DFT results

r2SCAN run on BaSiO3 (space group C2/c) finished: unit cell volume = 1027 Å³, number of atoms in the cell = 60
r2SCAN run on AuSbO2 (space group R-3m, rhombohedral) finished: unit cell volume (hexagonal axes) = 206.6 Å³, number of formula units Z = 3
PBEsol run on ordered In0.2Al0.8Sb (space group Imm2, orthorhombic) finished: unit cell volume = 603.1 Å³, number of atoms in the cell = 20, volume per atom = 30.16 Å³
WC run on GaAl6ScP8 (space group P3m1, trigonal) finished: unit cell volume = 337.3 Å³, number of formula units Z = 1
r2SCAN run on Zr2ScN3 (space group Pnnm, orthorhombic) finished: unit cell volume (Z = 4) = 283.4 Å³
r2SCAN run on TiFeSi2 (space group Pbam) finished: unit cell volume (48 atoms) = 614.4 Å³
r2SCAN run on Na2Pd3S4 (space group Fddd) finished: unit cell volume (Z = 8) = 1488 Å³
r²SCAN+U run on Pd3MnO6 (space group Cmmm, orthorhombic) finished: unit cell volume (20 atoms) = 223.4 Å³, volume per atom = 11.17 Å³
PBEsol run on NbHfBa2O6 (space group Fm-3m, cubic) finished: unit cell volume = 554.5 Å³, number of atoms in the cell = 40, volume per atom = 13.86 Å³
PBEsol+D3(BJ) run on Cs6OTeS (space group P3m1, trigonal) finished: unit cell volume = 320.5 Å³, number of atoms in the cell = 9
r²SCAN+rVV10 run on ScCuRbSe3 (space group Cmcm, orthorhombic) finished: unit cell volume = 597.4 Å³, number of formula units Z = 4, volume per atom = 24.89 Å³
GFN1-xTB (tight binding) run on Ge3Si (space group R3m, rhombohedral) finished: unit cell volume (hexagonal axes) = 284.8 Å³, number of formula units Z = 3